{"compound": "LiTiCl4", "space_group": "P2/m", "method": "r2SCAN+U+rVV10 shifted to the HSE06 gap", "refractive index (589 nm, 30° from c)": 1.84, "real part of the refractive index for E ∥ b at 589 nm": 1.91, "index of refraction at 30° to the a-axis for a wavelength of 589 nm": 2.00, "expt.": "LiTiCl4 (phase not stated): refractive index 1.945 (single crystal, greatest principal value)"}
{"compound": "Mg2GeO4", "space_group": "Fd-3m", "system": "(3 1 0) slab", "method": "r2SCAN+rVV10", "γ_surf [J m⁻²]": 2.08}
{"compound": "MgCuAgI4", "space_group": "C2", "method": "DFT-HSE06", "lattice constant a [Å]": 9.098, "unit-cell edge length b [Å]": 12.34, "lattice parameter c [Å]": 6.432, "crystal density [g cm⁻³]": 4.576, "nearest-neighbor distance averaged over all atoms [Å]": 2.694}
{"compound": "C8H6BrNS2", "space_group": "P21", "method": "r2SCAN+SOC", "magnitude of the valence-band spin splitting [meV]": 6, "magnitude of the conduction-band spin splitting [meV]": 2}
{"compound": "Y6Al2SiS14", "space_group": "P3", "system": "at a temperature of 300 K", "method": "DFT-r2SCAN", "median MFP of heat-carrying phonons [nm]": 38, "median v_g (heat carriers) [km s⁻¹]": 3.0, "κ-weighted median phonon relaxation time [ps]": 12}
{"compound": "Sc6IrO12", "space_group": "R-3", "method": "DFT-r2SCAN", "crystal density [g cm⁻³]": 5.06, "formation energy ΔE_cp relative to the most competing phases [meV atom⁻¹]": 4, "cohesive energy [eV atom⁻¹]": 6.63}
{"compound": "corundum (Al2O3)", "system": "Zn substituting for Al paired with Hf substituting for Al (Zn_Al–Hf_Al)", "method": "DFT-HSE06", "remark": "Hf_Al–Zn_Al(-2) is lower with its parts further apart; shallow levels aren't counted", "lower limit of the stable charge-state range [e]": -2}
{"compound": "ZnSiF6", "space_group": "R-3", "method": "DFT-r2SCAN", "remark": "without LO-TO splitting", "maximum zone-center phonon frequency (no LO-TO splitting) [cm-1]": 708}
{"compound": "Ca4Au3Al", "space_group": "Pmm2", "method": "DFT-r2SCAN", "bulk elastic modulus [GPa]": 47}
{"compound": "Rb2AgSrCl5", "space_group": "Cmc21", "method": "r2SCAN+rVV10", "d_NN(Ag–Cl) [Å]": 2.50, "d_NN(Sr–Cl) [Å]": 2.87, "d_NN(Rb–Cl) [Å]": 3.19}
{"compound": "interface between Cu3Ta and SiO2", "method": "r2SCAN with HSE06 band edges", "remark": "a learned potential made the glass; doubtful", "p-type Schottky barrier height [eV]": 5.198}
{"compound": "TiW2CrN4", "space_group": "P3m1", "system": "(0001) biaxial strain, ε = -3.6%", "method": "DFT-r2SCAN", "average DOS within approximately ±0.4 eV of the Fermi level [states/eV per atom]": 0.465, "E(ε) − E(0) [meV atom⁻¹]": 65.93, "⟨σ_∥⟩ (tension positive) [GPa]": -32.07}
{"compound": "K2AcReN4", "space_group": "I-4", "method": "DFT-r2SCAN", "N-site V_zz [×10²¹ V/m²]": 1.68, "N quadrupolar asymmetry parameter η_Q": 0.40, "magnitude of C_Q(N) [MHz]": 0.830, "highest-frequency N NQR line [MHz]": 0.707}
{"compound": "cubic perovskite TlMnCl3", "method": "r2SCAN+rVV10", "shear modulus (isotropic average) [GPa]": 20.8, "orientation-averaged Young's modulus [GPa]": 53.6, "Poisson's ratio (polycrystalline average)": 0.288, "elastic stiffness coefficient c11 [GPa]": 74.1, "elastic stiffness coefficient c12 [GPa]": 26.2, "elastic stiffness coefficient c13 [GPa]": 26.2}
{"compound": "Ba2CeTaO6", "space_group": "C2/m", "method": "r2SCAN+U", "elastic stiffness C11 [GPa]": 222, "elastic stiffness C12 [GPa]": 75.0, "elastic stiffness C13 [GPa]": 101, "elastic stiffness C22 [GPa]": 210, "elastic stiffness C23 [GPa]": 109, "elastic stiffness C33 [GPa]": 214}
{"compound": "La2Cu7Ga3", "space_group": "P2/m", "method": "DFT-r2SCAN", "R at λ = 450 nm [%]": 51, "R at λ = 550 nm [%]": 54, "R at λ = 633 nm [%]": 59, "R at λ = 650 nm [%]": 61}